Calculated properties

La<sub>6</sub>SbAs<sub>2</sub>S<sub>3</sub> (C2/m) by r²SCAN+rVV10 => reflectance (λ = 450 nm) 29 %, reflectance (λ = 550 nm) 27 %, reflectance (λ = 633 nm) 22 %, reflectance (λ = 650 nm) 21 %
IrPtBi4 (P2/m) by r²SCAN+rVV10 => reflectance (λ = 450 nm) 61 %, reflectance (λ = 550 nm) 62 %, reflectance (λ = 633 nm) 60 %, reflectance (λ = 650 nm) 61 %
Sc<sub>3</sub>Fe<sub>2</sub>Zn (P4/mmm) by r²SCAN => reflectance (λ = 450 nm) 42 %, reflectance (λ = 550 nm) 45 %, reflectance (λ = 633 nm) 51 %, reflectance (λ = 650 nm) 51 %
Sc<sub>4</sub>Pt<sub>5</sub>Ag (P4/mmm) by r²SCAN => reflectance (λ = 450 nm) 39 %, reflectance (λ = 550 nm) 43 %, reflectance (λ = 633 nm) 48 %, reflectance (λ = 650 nm) 49 %
YbNiGa (Pnma) by r²SCAN => reflectance (λ = 450 nm) 56 %, reflectance (λ = 550 nm) 56 %, reflectance (λ = 633 nm) 57 %, reflectance (λ = 650 nm) 57 %
Pd<sub>8</sub>B<sub>2</sub>Sb (C2/m) by r²SCAN => reflectance (λ = 450 nm) 51 %, reflectance (λ = 550 nm) 56 %, reflectance (λ = 633 nm) 61 %, reflectance (λ = 650 nm) 62 %
Zr<sub>2</sub>S<sub>3</sub> (P-31c) by r²SCAN => reflectance (λ = 450 nm) 23 %, reflectance (λ = 550 nm) 15 %, reflectance (λ = 633 nm) 36 %, reflectance (λ = 650 nm) 40 %
Ba<sub>2</sub>AgAu<sub>3</sub>Ga<sub>4</sub> (P-4m2) by r²SCAN => reflectance (λ = 450 nm) 64 %, reflectance (λ = 550 nm) 63 %, reflectance (λ = 633 nm) 68 %, reflectance (λ = 650 nm) 68 %